| Formula | Symmetry | Method | Lowest optical phonon at the zone centre (negative if imaginary) [cm⁻¹] |
|---|---|---|---|
| Ca1 Sc2 Zn9 | C2/m, no. 12 | PBEsol | 88.15 |